Formula, Space group, System, Theory, Remark, Result, experiment
CaAg2InCl8, P2/m, -, r2SCAN+rVV10, -, formation energy relative to the convex hull 37 meV per atom; cohesive energy of the solid 3.23 eV per atom; ρ 3.60 g/cm3, -
SrHfSiO5, C2/c, -, DFT-r2SCAN, -, shear modulus 57.5 GPa; Young's modulus 149 GPa; negative ratio of transverse to axial strain 0.30; ρ 5.81 g/cm3; K 118 GPa; Ranganathan–Ostoja-Starzewski anisotropy index 2.8, -
Y3Pd2Ag, Cmmm, -, DFT-r2SCAN, -, E_form -0.69 eV per atom, -
TaPd, P4/nmm, -1.5% biaxial strain in the (001) plane, DFT-r2SCAN, -, unit cell dimension a 3.242 Å; lattice parameter c 6.191 Å; ρ 14.67 g/cm3; ⟨dNN⟩ 2.682 Å; minimum distance from Pd to its nearest neighbors 2.682 Å; first-shell Pd bond distance (max.) 3.242 Å, -
Sr2CeHgS5, Cmc21, -, r2SCAN+rVV10, -, E_form -1.82 eV per atom, -
MnCuGa, P63/mmc, +1.6% biaxial strain in the (11-20) plane, HSEsol, -, theoretical bandgap energy 0.00 eV, -
hexagonal LaGa2(0001)/cubic C(111) junction, -, -, r2SCAN+rVV10, -, shortest interatomic distance across the interface 2.53 Å, -
HfTiIn2, P4/mmm, -, DFT-r2SCAN, -, theoretical band gap in the presence of spin-orbit coupling 0.00 eV, -
LaRuGa3, Pm-3m, -, DFT-r2SCAN, -, nearest-neighbour Ru–Ga distance 2.37 Å; nearest-neighbour La–Ga distance 3.35 Å, -
Cu2MgSiTe4, I-42m, -, r2SCAN+rVV10 and r2SCAN, -, dimensionless Fröhlich coupling strength for electrons 0.181; conduction-band polaron binding energy 5.9 meV; electron polaron effective mass 0.36 m_e; Fröhlich α (holes) 0.229; polaron binding energy for holes 7.5 meV; hole effective mass including the polaron correction 0.52 m_e, -
AlN, P42/mnm, -, DFT-r2SCAN, -, lowest optical phonon frequency at Γ (imaginary shown as negative) 129.8 cm-1; lattice thermal conductivity (κxx + κyy + κzz)/3 at 300 K 247.5 W/(m·K); in-plane (⊥ c) lattice thermal conductivity at 300 K 212.9 W/(m·K); lattice thermal conductivity in the c direction at 300 K 316.7 W/(m·K); isotropic average of the lattice thermal conductivity tensor at 300 K in the absence of isotopic disorder 247.8 W/(m·K), "AlN (P63mc): thermal conductivity = 285 W/(m K) (300 K); AlN (wurtzite, P63mc): thermal conductivity = 260 W/(m K), thermal conductivity = 2.85 W/(cm K) (300 K, highest measured value)"
MgCu5Al2, P4/mmm, -, DFT-r2SCAN, -, E_form -0.17 eV per atom, -
CsRb2KAu4, R-3m, -, DFT-r2SCAN, -, 5d orbital population per Au atom (occupied states) 9.9; occupied Au 5d band centre relative to the VBM -2.80 eV, -
M'-type YTaO4, -, -, HSE06+BSE, -, lowest direct exciton binding energy 1.134 eV; energy of the first bright exciton 5.499 eV; BSE refractive index at 589 nm 2.183, -
Nb5P3, Pnma, -, DFT-r2SCAN, -, Nb 4d contribution to N(EF) in states per eV per Nb atom 0.72; P 3p contribution to N(EF) in states per eV per P atom 0.091, -
KMg2FeAlSi3O12, P1, start: r²SCAN, G₀W₀@r2SCAN, -, fundamental gap from single-shot GW on top of r²SCAN 4.06 eV; smallest direct QP gap between same-spin bands from single-shot GW on r2SCAN 4.24 eV; spin splitting of the conduction band edge (r2SCAN+G0W0) 0.17 eV; energy separation between the spin-up and spin-down valence band maxima in single-shot GW starting from r2SCAN 0.20 eV, -
ZrRhPdAl, I-4m2, -, DFT-r2SCAN, -, Pd-site Vzz -3.58 ×10²¹ V/m²; electric field gradient asymmetry η at the palladium nucleus 0.00; Pd quadrupolar coupling magnitude 57.1 MHz; highest ν_NQR(Pd) 17.1 MHz; Al-site Vzz 0.45 ×10²¹ V/m²; electric field gradient asymmetry η at the aluminum nucleus 0.00, -
NiPuCl6, C2/m, -, r2SCAN+U+rVV10 shifted to the HSE06 gap, -, theoretical offset of the absorption onset above the band gap 0.04 eV; direct absorption edge (α = 10 μm⁻¹) 3.30 eV; α_dir(589 nm) 0.00 per μm; η_max of an ideal 0.5 μm thick solar cell (direct transitions only) 9.4 %, -
CaY2Te4, P2/m, -, r2SCAN+rVV10, -, 1D u_rms(Ca) at 298 K 0.109 Å; 1D u_rms(Y) at 298 K 0.102 Å; 1D u_rms(Te) at 298 K 0.102 Å, -
ZrAl3-type MgPd3, -, -, DFT-r2SCAN, -, optical reflectivity R at 450 nm 59 %; optical reflectivity R at 550 nm 61 %; optical reflectivity R at 633 nm 63 %; optical reflectivity R at 650 nm 63 %, -
WMo2, P-1, -, DFT-r2SCAN, "metallic, and in good metals electrons carry most of the heat", B/G ratio 2.09; longitudinal speed of sound 5.98 km/s; speed of sound (transverse waves) 3.23 km/s; average speed of sound 3.61 km/s; θ_Debye 428 K; amorphous limit of the lattice thermal conductivity 1.1 W/(m·K), -
V3Pd2, I4/mmm, -, PBEsol+SOC, -, "near-Fermi-level density of states (DOS, window half-width ≈ 0.4 eV) 0.911 states/eV per atom", -
UPtGa5, P4/mmm, -, DFT-r2SCAN, -, cell volume per atom 18.1 A^3/atom, -
Mg2Cu2Au3, Cmmm, -, DFT-r2SCAN, -, average Mg Bader charge 1.60 e; average Cu Bader charge 0.13 e; average Au Bader charge -1.15 e, -
B-Ta2O5, C2/c, interstitial Zn, DD-RSH-CAM, further charges may be stable, 300 K emission peak width (FWHM) for capture of a VBM hole by the +1 charge state 0.60 eV, -
SrCaPd4Sn2, P-6m2, "Na substituting for Ca, 1 in 4", DFT-PBEsol, -, "near-Fermi-level density of states (DOS, window half-width ≈ 0.4 eV) 0.480 states/eV per atom", -
Sr6TiO8, Fm-3m, Ho substituting for Sr, r2SCAN with HSE06 band edges, further charges may be stable, 300 K emission peak width (FWHM) for capture of a VBM hole by the 0 charge state 0.67 eV, -
RbBiSiS4, P21/c, holes, HSE06 + SOC, -, maximum PF/τ at 300 K 14 ×10¹⁰ W/(m K² s); maximum PF/τ at 600 K 19 ×10¹⁰ W/(m K² s); maximum PF/τ at 900 K 22 ×10¹⁰ W/(m K² s), -
Mo3(OH)I5, C2/c, -, DFT-r2SCAN, -, net magnetic moment μ 0.00 μB/atom, -
LaCu2, P6/mmm, -, PBE0, -, E_form -0.21 eV per atom, -
Sr2Ag4Ga3Al, P-4m2, -, DFT-r2SCAN, -, plasma frequency 5.15 eV; √⟨v_F²⟩ 7.00 ×10⁵ m/s; ρ0 × λ 13.5 ×10⁻¹⁶ Ω m²; minimum plasma energy ħω_p 3.41 eV; maximum plasma energy ħω_p 5.83 eV; ρλ product along the best axis 10.4 ×10⁻¹⁶ Ω m², -
ScCrO4, C2221, -, r2SCAN+U, -, formation energy relative to the convex hull 85 meV per atom; ρ 3.51 g/cm3, -